First-principles data

[r2SCAN] La₃MgAg₄ (#123): shear modulus = 10.9 GPa, Young's modulus = 30.6 GPa, Poisson ratio = 0.41, density = 7.09 g/cm³, hydrostatic bulk modulus = 53.8 GPa, universal anisotropy index = 1.1
[r2SCAN+rVV10] C₁₂H₁₆Cl₂N₂Si (#2): shear modulus = 6.3 GPa, Young's modulus = 16.3 GPa, Poisson ratio = 0.30, density = 1.48 g/cm³, hydrostatic bulk modulus = 12.8 GPa, universal anisotropy index = 2.3
[r2SCAN] Sc₂Ir₃ZnSi₄ (#115): shear modulus = 40.2 GPa, Young's modulus = 112 GPa, Poisson ratio = 0.39, density = 8.87 g/cm³, hydrostatic bulk modulus = 164 GPa, universal anisotropy index = 0.47
[r2SCAN] Ca2Au2In (P4/mbm): shear modulus = 19.6 GPa, Young's modulus = 52.8 GPa, Poisson ratio = 0.34, density = 8.04 g/cm³, hydrostatic bulk modulus = 56.3 GPa, universal anisotropy index = 1.0
[r2SCAN+rVV10] Y6NiTe5 (C2/m): shear modulus = 35.4 GPa, Young's modulus = 87.0 GPa, Poisson ratio = 0.23, density = 5.96 g/cm³, hydrostatic bulk modulus = 53.6 GPa, universal anisotropy index = 0.40
[r2SCAN] Ca₆La₂NiMn₃Ge₄O₂₄ (#148): shear modulus = 103 GPa, Young's modulus = 262 GPa
[r2SCAN+rVV10] YPdSb (Pnma): shear modulus = 41 GPa, Young's modulus = 110 GPa
[r2SCAN] Y2Hf3Zn2 (R3m): shear modulus = 44.7 GPa, Young's modulus = 113 GPa, Poisson ratio = 0.27, density = 8.95 g/cm³, hydrostatic bulk modulus = 80.3 GPa, universal anisotropy index = 0.55
[r2SCAN] MnRuRhAl (#216): shear modulus = 123 GPa, Young's modulus = 308 GPa, Poisson ratio = 0.25, density = 8.87 g/cm³, hydrostatic bulk modulus = 208 GPa, universal anisotropy index = 0.20
[r2SCAN] Hf₂Ti₃Si₄ (#14): shear modulus = 110 GPa, Young's modulus = 268 GPa
[r2SCAN] IrSiTe (#61): shear modulus = 99 GPa, Young's modulus = 243 GPa
[r2SCAN+rVV10] K2ZrSb2Se6 (C2/m): shear modulus = 18 GPa, Young's modulus = 47 GPa